First-principles data

Fe2IrPt (P4/mmm)
functional: r2SCAN
absolute value of the spin moment μ_S at the Fe site (SOC included): 3.26 μB

CeTa3O9 (C2/m)
functional: r2SCAN+U
absolute value of the spin moment μ_S at the Ce site (SOC included): 0.93 μB

Pu2OBr3 (No. 12)
functional: r2SCAN+rVV10
absolute value of the spin moment μ_S at the Pu site (SOC included): 4.39 μB

Ba2AgUO6 (C2/m)
functional: r2SCAN
absolute value of the spin moment μ_S at the Ag site (SOC included): 0.38 μB

BaGdAuSe2S (Cmcm)
functional: r2SCAN+rVV10
absolute value of the spin moment μ_S at the Gd site (SOC included): 6.95 μB

Pu2Sc2CBi2 (No. 139)
functional: r2SCAN
absolute value of the spin moment μ_S at the Pu site (SOC included): 4.54 μB
absolute value of the spin moment μ_S at the Sc site (SOC included): 0.18 μB
absolute value of the spin moment μ_S at the C site (SOC included): 0.19 μB
net spin magnetisation including spin-orbit coupling: 11.65 μB per formula unit

Ta2Co21B6 (Fm-3m)
functional: r2SCAN
absolute value of the spin moment μ_S at the Ta site (SOC included): 0.19 μB
net spin magnetisation including spin-orbit coupling: 24.34 μB per formula unit

CsAmS2 (R-3m)
functional: r2SCAN+rVV10
absolute value of the spin moment μ_S at the Am site (SOC included): 5.67 μB
net spin magnetisation including spin-orbit coupling: 5.84 μB per formula unit

PaIBr3 (No. 12)
functional: r2SCAN+rVV10
absolute value of the spin moment μ_S at the Pa site (SOC included): 0.88 μB

Ir(HF2)F4 (C2/m)
functional: r2SCAN+rVV10
absolute value of the spin moment μ_S at the Ir site (SOC included): 0.77 μB

PaAcK2Te4 (No. 10)
functional: r2SCAN+rVV10
absolute value of the spin moment μ_S at the Pa site (SOC included): 1.44 μB
net spin magnetisation including spin-orbit coupling: 1.88 μB per formula unit

Pt5TiP (No. 123)
functional: r2SCAN
absolute value of the spin moment μ_S at the Ti site (SOC included): 0.24 μB

Sr2HfVO6 (C2/m)
functional: r2SCAN+U
absolute value of the spin moment μ_S at the V site (SOC included): 0.77 μB

Au3PdMn2 (No. 65)
functional: r2SCAN
absolute value of the spin moment μ_S at the Mn site (SOC included): 4.27 μB

IrNi (No. 166)
functional: r2SCAN
absolute value of the spin moment μ_S at the Ni site (SOC included): 0.84 μB
absolute value of the spin moment μ_S at the Ir site (SOC included): 0.37 μB
net spin magnetisation including spin-orbit coupling: 1.16 μB per formula unit

SrAuSe2O6 (No. 15)
functional: r2SCAN
absolute value of the spin moment μ_S at the Au site (SOC included): 0.46 μB

CrTe2 (No. 64)
functional: r2SCAN+rVV10
absolute value of the spin moment μ_S at the Cr site (SOC included): 2.97 μB
absolute value of the spin moment μ_S at the Te site (SOC included): 0.20 μB
net spin magnetisation including spin-orbit coupling: 2.54 μB per formula unit

Y3Fe2Sn4 (P-1)
functional: r2SCAN
absolute value of the spin moment μ_S at the Fe site (SOC included): 2.72 μB

Zr2MnTl2Se6 (No. 12)
functional: r2SCAN+rVV10
absolute value of the spin moment μ_S at the Mn site (SOC included): 4.38 μB

NpCu3Tl2F12 (No. 166)
functional: r2SCAN+U+rVV10
absolute value of the spin moment μ_S at the Cu site (SOC included): 0.80 μB
absolute value of the spin moment μ_S at the Np site (SOC included): 2.44 μB
net spin magnetisation including spin-orbit coupling: 1.87 μB per formula unit

Co3MnHf2 (No. 166)
functional: r2SCAN
absolute value of the spin moment μ_S at the Hf site (SOC included): 0.37 μB
absolute value of the spin moment μ_S at the Mn site (SOC included): 2.79 μB
absolute value of the spin moment μ_S at the Co site (SOC included): 1.41 μB
net spin magnetisation including spin-orbit coupling: 5.45 μB per formula unit

Cs2Pu(PO4)2 (P-3m1)
functional: r2SCAN
absolute value of the spin moment μ_S at the Pu site (SOC included): 3.40 μB

Fr3Co2F7 (I4/mmm)
functional: r2SCAN+U
absolute value of the spin moment μ_S at the Co site (SOC included): 2.61 μB

UFeBa3S6 (No. 167)
functional: r2SCAN+rVV10
absolute value of the spin moment μ_S at the Fe site (SOC included): 3.49 μB
absolute value of the spin moment μ_S at the U site (SOC included): 1.78 μB

NpNa4S5 (No. 87)
functional: r2SCAN
absolute value of the spin moment μ_S at the Np site (SOC included): 1.48 μB

BiNiNpO6 (P-31c)
functional: r2SCAN+U
absolute value of the spin moment μ_S at the Ni site (SOC included): 1.66 μB

AuNbTi2C (No. 123)
functional: r2SCAN
absolute value of the spin moment μ_S at the Ti site (SOC included): 0.20 μB
absolute value of the spin moment μ_S at the Nb site (SOC included): 0.18 μB
net spin magnetisation including spin-orbit coupling: 0.99 μB per formula unit

NpCeRb2O6 (No. 225)
functional: r2SCAN+U
absolute value of the spin moment μ_S at the Np site (SOC included): 0.99 μB

HfTiMnFe (P4mm)
functional: r2SCAN
absolute value of the spin moment μ_S at the Hf site (SOC included): 0.45 μB
absolute value of the spin moment μ_S at the Ti site (SOC included): 0.94 μB
absolute value of the spin moment μ_S at the Mn site (SOC included): 3.20 μB
absolute value of the spin moment μ_S at the Fe site (SOC included): 1.87 μB
net spin magnetisation including spin-orbit coupling: 2.75 μB per formula unit

TlPb2Cl6 (P42/mnm)
functional: r2SCAN+rVV10
absolute value of the spin moment μ_S at the Tl site (SOC included): 0.21 μB

PuCs2O4 (No. 139)
functional: r2SCAN
absolute value of the spin moment μ_S at the Pu site (SOC included): 1.71 μB

K4ScPu3S8 (R-3m)
functional: r2SCAN+rVV10
absolute value of the spin moment μ_S at the Pu site (SOC included): 4.54 μB
net spin magnetisation including spin-orbit coupling: 14.54 μB per formula unit